[HSE06 with spin-orbit coupling where it matters, at 300 K] BiRhS [P2_13]: density-of-states mass of the holes in HSE06 = 1.27 mₑ